Simulation summary

| formula | symmetry | functional | result |
|---|---|---|---|
| As4In5Sb | I-4m2, #119 | GFN1-xTB (tight binding) | conventional cell volume 588.1 Å³; number of formula units Z 2 |
| Ba6O2Sb3 | I4/mmm, #139 | r2SCAN+rVV10 | unit-cell volume (22 atoms) 777.5 Å³ |
| Sn3Ge3Si4 | Imm2 | SevenNet-0 (machine-learned potential) | cell volume 506.1 Å³; number of formula units Z 2; volume per atom 25.31 Å³ |
| AgBiO2 | P4mm, #99 | PBEsol | cell volume 59.70 Å³; number of atoms in the cell 4 |
| BaS3Zr | Cmmm, #65 | HSE06 | volume of the unit cell 507.5 Å³; number of formula units Z 4; volume per atom 25.37 Å³ |
| perovskite F3KZn | - | r²SCAN | conventional cell volume 66.25 Å³; number of atoms in the cell 5 |
| AgAu | P4/nmm, #129 | PBEsol | cell volume 67.20 Å³; number of formula units Z 2; volume per atom 16.80 Å³ |
| Cl8CsFe2Ni | C2/m, #12 | r2SCAN+U+rVV10 | unit-cell volume 644.4 Å³; number of formula units Z 2; volume per atom 26.85 Å³ |
| ZnTe | P3m1 | PBE | unit cell volume 468.4 Å³; number of formula units Z 8 |
| Sn2PSe | R-3m | r²SCAN | conventional cell volume (hexagonal axes, Z = 3) 287.4 Å³ |
| C49 HfSi2 | - | PET-OMat-S (machine-learned potential) | cell volume V 197.1 Å³; number of formula units Z 4; volume per atom 16.42 Å³ |
| Cd8S4Se3Te | Pm, #6 | Stillinger-Weber (force field) | volume of the conventional unit cell 430.9 Å³; number of formula units Z 1 |
| A-site-ordered perovskite Cu3Mn4O12Th | - | r2SCAN+U | unit cell volume 399.2 Å³; number of atoms in the cell 40; volume per atom 9.980 Å³ |
| CdCu2SSe3Si | Cm, #8 | PET-MAD-S 1.6+D3(BJ) (machine-learned potential) | conventional cell volume 338.1 Å³; number of atoms in the cell 16 |
| Ge5Si3Sn2 | Imm2, #44 | PBEsol | cell volume V 479.0 Å³; number of formula units Z 2; volume per atom 23.95 Å³ |
| Cs6Pb7Tl2 | P1, #1 | r²SCAN | volume of the unit cell 779.7 Å³; number of formula units Z 1 |
| BiCs4Na4Sb3Tl4 | R3m, #160 | PET-OMat-S (machine-learned potential) | unit cell volume (hexagonal axes) 2027 Å³; number of formula units Z 3; volume per atom 42.24 Å³ |
| FeNiP | P-62m, #189 | r²SCAN | cell volume V 101.2 Å³; number of atoms in the cell 9; volume per atom 11.25 Å³ |
| LiNbO2 | P63/mmc | LDA | unit cell volume (Z = 2) 72.96 Å³; volume per atom 9.120 Å³ |
| K2Nb3Tc3Te6 | P-6 | r2SCAN+rVV10 | cell volume 372.4 Å³; number of formula units Z 1 |
| rock-salt INa | - | r²SCAN | unit cell volume (8 atoms) 267.8 Å³ |
| HgS3Zn2 | R3m, #160 | MS0 | unit cell volume (hexagonal axes) 391.4 Å³; number of atoms in the cell 18; volume per atom 21.75 Å³ |
| CrHO2 | Cmcm, #63 | MACE-MPA-0 (machine-learned potential) | volume of the unit cell (Z = 4) 138.9 Å³ |
| Ba2GaN4Nb | C2/c, #15 | HSE06 | unit cell volume (32 atoms) 669.8 Å³ |